Simulation summary

Crystal  Space group  Method  Result
MgHfPt2SbAs  No. 43  PET-OMAD-S (machine-learned potential)  volume of the conventional unit cell 960.5 Å³; number of formula units Z 8
NbMoSe4  P-6m2  PBE+D3(BJ)  volume of the conventional unit cell 122.4 Å³; number of atoms in the cell 6; volume per atom 20.39 Å³
Sr2Zn3As2O2  No. 139  DFT-HSE06  volume of the conventional unit cell (Z = 2) 319.0 Å³
NiCu2In  No. 123  DFT-PBEsol  volume of the conventional unit cell 52.78 Å³; number of formula units Z 1; volume per atom 13.20 Å³
CrAg3Te4  No. 44  DFT-r2SCAN  volume of the conventional unit cell 942.6 Å³; number of formula units Z 4
Mg2Cd2Se3Te  Pm  SG4  volume of the conventional unit cell 228.7 Å³; number of formula units Z 1
SrSc2SnO6  R3  DFT-r2SCAN  volume of the conventional unit cell (hexagonal axes) 385.1 Å³; number of formula units Z 3
Zr5TaRu8Ga2  No. 10  DFT-PBEsol  volume of the conventional unit cell 253.3 Å³; number of formula units Z 1
W7Ag  No. 65  PET-MAD-S 1.6 (machine-learned potential)  volume of the conventional unit cell 257.3 Å³; number of formula units Z 2
EuMgNi2Ge2  P-3m1  DFT-r2SCAN  volume of the conventional unit cell (Z = 1) 104.4 Å³; volume per atom 17.40 Å³
Au2Br3Cl  No. 6  r2SCAN+rVV10  volume of the conventional unit cell 165.1 Å³; number of formula units Z 1; volume per atom 27.52 Å³
Si6GeC5  No. 5  DFT-PBEsol  volume of the conventional unit cell 286.5 Å³; number of atoms in the cell 24; volume per atom 11.94 Å³
AgTaSb2Te6  No. 147  r2SCAN+rVV10  volume of the conventional unit cell 2430 Å³; number of formula units Z 8
ordered Si0.5Ge0.5  No. 12  DFT-PBEsol  volume of the conventional unit cell (16 atoms) 343.0 Å³
MnZrS3  P21/m  DFT-r2SCAN  volume of the conventional unit cell (10 atoms) 187.9 Å³
Li5(B2H7)2(BH4)3  No. 14  DFT-r2SCAN  volume of the conventional unit cell 1256 Å³; number of formula units Z 4